| compound | symmetry | experimental value | theory | result |
|---|---|---|---|---|
| BiGeSbSe4 | R3m | - | r²SCAN+rVV10 | ΔEf -0.3 eV per atom |
| Zr6OsPd2 | P-62m | - | DFT-PBEsol | net magnetization 0.0 Bohr magnetons per atom |
| Ni3Mo2O8(SeO3) | P-1 | - | r²SCAN+U | mass density 5.16 g/cm3; decomposition energy ΔEd (compound minus competing phases) -2 meV atom⁻¹ |
| cubic caesium perchlorate | - | CsClO4 (orthorhombic, Pnma): formation enthalpy -103.86 kcal/mol (298 K) | DFT-r2SCAN | ΔEf -0.7 eV per atom |